r2SCAN+rVV10 predicts that CuAu<sub>2</sub>TiSe<sub>4</sub> (P-42m, no. 111) has a density of 6.89 g/cm³, an energy above competing phases of 107 meV/atom, a cohesive energy of 3.89 eV/atom and a states at Fermi level of 0.84 per eV per atom.
r²SCAN predicts that La<sub>2</sub>Rh<sub>4</sub>Sn<sub>3</sub>Sb (P-4m2, no. 115) has a reflectance (450 nm) of 42 %, a reflectance (550 nm) of 48 %, a reflectance (633 nm) of 47 % and a reflectance (650 nm) of 48 %.
PBEsol+DMFT predicts that H<sub>4</sub>MnO<sub>2</sub>Br<sub>2</sub> (C2/m, no. 12) (remark: not the ground state) has a largest lasting moment of a d shell in the paramagnet of 4.852 μB and a largest instantaneous moment of a d shell of 4.867 μB.
r2SCAN+rVV10 gives Ba<sub>2</sub>Zr<sub>6</sub>BCl<sub>17</sub> (I4/m, no. 87) (at 300 K) a median free path (heat carriers) of 15 nm, a median speed (heat carriers) of 1.6 km/s and a median lifetime (heat carriers) of 8.9 ps.
r2SCAN+rVV10 predicts that cubic Na<sub>2</sub>Se(111) with a fcc Pt(111) overlayer has a shortest distance across of 2.60 Å and an interface dipole of 3.71 eV.
HSEsol gives the AgInSe<sub>2</sub>(010) surface (Pna2<sub>1</sub>, no. 33) (12.8 Å film) a calculated smallest direct gap of 1.615 eV. Measurements on bulk AgInSe2 (I-42d) find a band gap of 1.23 eV (approximate).
r²SCAN gives PmGaTeO<sub>6</sub> (P-31c, no. 163) (remark: 4f levels left out) a calculated least direct gap of 4.18 eV, a calculated band gap with spin-orbit coupling of 4.14 eV and a calculated least direct gap with spin-orbit coupling of 4.17 eV.
r²SCAN gives YPdIn<sub>4</sub> (Cmcm, no. 63) an interband ε2 (3 eV) of 14 and an interband ε2 (5 eV) of 5.5.
r2SCAN+rVV10 predicts that C2H8Cl2MnN4O2 (Iba2) has a mean Bader charge (Mn) of 1.50 e, a mean Bader charge (C) of 2.04 e, a mean Bader charge (O) of -1.31 e, a mean Bader charge (N) of -1.32 e, a mean Bader charge (H) of 0.48 e and a mean Bader charge (Cl) of -0.76 e.
r2SCAN+rVV10 gives Rb<sub>3</sub>PrBi<sub>2</sub>Se<sub>6</sub> (C2/m, no. 12) a mean electron effective mass of 0.63 m_e.
r2SCAN+rVV10 predicts that Hf3Te2 (I4/mmm) has an exfoliation energy of 28.0 meV/Å², an exfoliation energy of 76 meV/atom, a layer states at Fermi level of 0.36 per eV per atom, a layer work function of 4.08 eV and a layer thickness between outermost nuclei of 6.05 Å.
r²SCAN predicts that La<sub>3</sub>Pd<sub>3</sub>Ge (Imm2, no. 44) has an absorption of a small sphere in water (400 to 700 nm) of 20 μm²/μm³ and an absorption of a small sphere in water (700 to 1350 nm) of 5.0 μm²/μm³.